8H-SiC (absolute temperature 300 K) was studied in r2SCAN, where its lattice thermal conductivity (a) equals 400 W/(m K), its lattice thermal conductivity (b) equals 400 W/(m K) and its lattice thermal conductivity (c) equals 260 W/(m K). Measurements on SiC (6H, P63mc) find a thermal conductivity of 273 W/(m K) (single crystal, along c, 300 K, semi-insulating). Measurements on SiC (hexagonal α, P63mc) find a thermal conductivity of 490 W/(m K) (single crystal, in the basal plane, 298 K). Within r2SCAN, RhTaO4 (space group I41md) (absolute temperature 300 K) is found to have a lattice thermal conductivity of 15 W/(m K), an isotopically pure lattice thermal conductivity of 16 W/(m K), a lattice thermal conductivity in 100 nm grains of 8.2 W/(m K), a lattice thermal diffusivity of 5.7 mm²/s, an isochoric heat capacity of 2.71 MJ/(m³ K) and a heat capacity weighted anharmonic linewidth percent of frequency of 1.0. LaPdSbO6 (space group P312) (absolute temperature 300 K) was studied in r2SCAN, where its lattice thermal conductivity (a) equals 9.9 W/(m K), its lattice thermal conductivity (b) equals 9.9 W/(m K) and its lattice thermal conductivity (c) equals 7.2 W/(m K). orthorhombic perovskite PrGaO3 (absolute temperature 300 K) was studied in r2SCAN, where its lattice thermal conductivity equals 5.8 W/(m K), its isotopically pure lattice thermal conductivity equals 5.8 W/(m K), its lattice thermal conductivity in 100 nm grains equals 3.9 W/(m K), its lattice thermal diffusivity equals 2.1 mm²/s, its isochoric heat capacity equals 2.83 MJ/(m³ K) and its heat capacity weighted anharmonic linewidth percent of frequency equals 2.7. Within r2SCAN, TaRu3 (space group P-6m2) (absolute temperature 600 K) (remark: metallic, and in good metals electrons carry most of the heat; by r2SCAN, their part is 32 W/(m K) at 300 K; the lattice part leaves out scattering by electrons, so may be too high) is found to have a lattice thermal conductivity (a) of 7.7 W/(m K), a lattice thermal conductivity (b) of 7.7 W/(m K) and a lattice thermal conductivity (c) of 3.1 W/(m K). Ba2H2Se (space group P-3m1) (absolute temperature 300 K) was studied in r²SCAN+rVV10, where its lattice thermal conductivity equals 8.5 W/(m K), its isotopically pure lattice thermal conductivity equals 8.6 W/(m K), its lattice thermal conductivity in 100 nm grains equals 5.1 W/(m K), its lattice thermal diffusivity equals 7.2 mm²/s, its isochoric heat capacity equals 1.18 MJ/(m³ K) and its heat capacity weighted anharmonic linewidth percent of frequency equals 2.2. Zn(IO3)2 (space group P21) (absolute temperature 600 K) was studied in r2SCAN, where its lattice thermal conductivity equals 1.0 W/(m K), its isotopically pure lattice thermal conductivity equals 1.0 W/(m K), its lattice thermal conductivity in 100 nm grains equals 0.98 W/(m K), its lattice thermal diffusivity equals 0.41 mm²/s, its isochoric heat capacity equals 2.58 MJ/(m³ K) and its heat capacity weighted anharmonic linewidth percent of frequency equals 7.4. α-B6O (absolute temperature 600 K) was studied in r2SCAN, where its lattice thermal conductivity equals 77 W/(m K), its isotopically pure lattice thermal conductivity equals 84 W/(m K), its lattice thermal conductivity in 100 nm grains equals 35 W/(m K), its lattice thermal diffusivity equals 18 mm²/s, its isochoric heat capacity equals 4.31 MJ/(m³ K) and its heat capacity weighted anharmonic linewidth percent of frequency equals 0.37. Sr3Te2Se (space group Immm) (absolute temperature 300 K) was studied in r²SCAN+rVV10, where its lattice thermal conductivity (a) equals 6.0 W/(m K), its lattice thermal conductivity (b) equals 6.8 W/(m K) and its lattice thermal conductivity (c) equals 5.7 W/(m K). Within r²SCAN+U, delafossite CoPtO2 (absolute temperature 600 K) (remark: metallic, and in good metals electrons carry most of the heat; by r2SCAN, their part is 190 W/(m K) at 300 K; the lattice part leaves out scattering by electrons, so may be too high) is found to have a lattice thermal conductivity (a) of 52 W/(m K), a lattice thermal conductivity (b) of 52 W/(m K) and a lattice thermal conductivity (c) of 54 W/(m K). CaYAgSe3 (space group P21/m) (absolute temperature 300 K) was studied in r²SCAN+rVV10, where its lattice thermal conductivity (a) equals 1.3 W/(m K), its lattice thermal conductivity (b) equals 1.8 W/(m K) and its lattice thermal conductivity (c) equals 1.1 W/(m K). ZnSnP2 (space group P-4m2) (absolute temperature 600 K) was studied in r2SCAN, where its lattice thermal conductivity (a) equals 22 W/(m K), its lattice thermal conductivity (b) equals 22 W/(m K) and its lattice thermal conductivity (c) equals 19 W/(m K). monazite PrPO4 (absolute temperature 600 K) was studied in r2SCAN, where its lattice thermal conductivity equals 2.1 W/(m K), its isotopically pure lattice thermal conductivity equals 2.1 W/(m K), its lattice thermal conductivity in 100 nm grains equals 1.9 W/(m K), its lattice thermal diffusivity equals 0.73 mm²/s, its isochoric heat capacity equals 2.88 MJ/(m³ K) and its heat capacity weighted anharmonic linewidth percent of frequency equals 3.5. Within r²SCAN+rVV10, SnSb4Te7 (space group P-3m1) (absolute temperature 300 K) is found to have a lattice thermal conductivity (a) of 1.6 W/(m K) and a lattice thermal conductivity (b) of 1.6 W/(m K). CuCdAlTe3 (space group Cm) (absolute temperature 300 K) was studied in r²SCAN+rVV10, where its lattice thermal conductivity (a) equals 5.0 W/(m K), its lattice thermal conductivity (b) equals 6.3 W/(m K) and its lattice thermal conductivity (c) equals 5.3 W/(m K). RuSiP3O11 (space group R-3c) (absolute temperature 600 K) was studied in r2SCAN, where its lattice thermal conductivity (a) equals 2.7 W/(m K), its lattice thermal conductivity (b) equals 2.7 W/(m K) and its lattice thermal conductivity (c) equals 2.9 W/(m K).